## Mo3PbO8 [#71]
SCAN+rVV10 results
remark: another spin order may be lower
total spin moment per formula unit: 4.00 μB

## Ca2Ir3Ga [#166]
DFT-r2SCAN results
net moment: 0.00 μB/formula unit

## AlHfTaO6 [#163]
DFT-PBE results
total magnetic moment: 0.00 μB per formula unit

## MgMnIrPt [#216]
DFT (LDA) results
remark: not the ground state
magnetic moment: 4.02 μB per formula unit